DFT results

Formula & Space group & Functional & Net magnetic moment [μB per formula unit] \\
\hline
CaAuAs & #194 & r²SCAN+rVV10 & 0.00 \\